Computed values

| Formula | Symmetry | Functional | Result |
|---|---|---|---|
| Ti2IrAl3 | P63/mmc | DFT (r2SCAN) | per-atom electron population of the occupied Ti(3d) states 2.8; band center ε_3d − EF of occupied Ti states -1.49 eV; per-atom electron population of the occupied Ir(5d) states 8.2; band center ε_5d − EF of occupied Ir states -3.29 eV; per-atom electron population of the occupied Al(3p) states 2.5; band center ε_3p − EF of occupied Al states -3.66 eV |
| TiNb15 | Pm-3m | DFT (r2SCAN) | per-atom electron population of the occupied Ti(3d) states 2.7; band center ε_3d − EF of occupied Ti states -1.17 eV; per-atom electron population of the occupied Nb(4d) states 4.3; band center ε_4d − EF of occupied Nb states -1.64 eV |
| CeHg2F8 | I-42m | DFT (r2SCAN) | per-atom electron population of the occupied F(2p) states 5.6; F 2p-band center vs. VBM (occupied states) -2.23 eV |
| Ag3TiTe4 | P-43m | r2SCAN+rVV10 | per-atom electron population of the occupied Ag(4d) states 9.8; band center ε_4d − EF of occupied Ag states -4.19 eV; per-atom electron population of the occupied Ti(3d) states 2.9; band center ε_3d − EF of occupied Ti states -1.39 eV; per-atom electron population of the occupied Te(5s) states 1.8; band center ε_5s − EF of occupied Te states -10.85 eV |
| Ba2In3Sn | Cm | DFT (r2SCAN) | per-atom electron population of the occupied Ba(5p) states 6.0; band center ε_5p − EF of occupied Ba states -14.14 eV; per-atom electron population of the occupied In(5s) states 1.3; band center ε_5s − EF of occupied In states -5.45 eV; per-atom electron population of the occupied In(5p) states 2.4; band center ε_5p − EF of occupied In states -2.33 eV |
| Cs3Rh2Br9 | P63/mmc | r2SCAN+rVV10 | per-atom electron population of the occupied Cs(5p) states 6.0; Cs 5p-band center vs. VBM (occupied states) -6.95 eV; per-atom electron population of the occupied Rh(4d) states 7.8; Rh 4d-band center vs. VBM (occupied states) -1.97 eV; per-atom electron population of the occupied Br(4p) states 5.4; Br 4p-band center vs. VBM (occupied states) -2.10 eV |
| Cs3PuSb2Te6 | C2/m | r2SCAN+rVV10 | per-atom electron population of the occupied Cs(5p) states 6.0; Cs 5p-band center vs. VBM (occupied states) -8.99 eV; per-atom electron population of the occupied Pu(6d) states 2.1; per-atom electron population of the occupied Pu(5f) states 5.3; Pu 5f-band center vs. VBM (occupied states) -0.54 eV; per-atom electron population of the occupied Sb(5s) states 2.0 |
| AuSBr | P21/c | r2SCAN+rVV10 | per-atom electron population of the occupied Au(5d) states 9.2; Au 5d-band center vs. VBM (occupied states) -4.05 eV; per-atom electron population of the occupied S(3p) states 4.4; S 3p-band center vs. VBM (occupied states) -3.16 eV; per-atom electron population of the occupied Br(4p) states 5.4; Br 4p-band center vs. VBM (occupied states) -1.69 eV |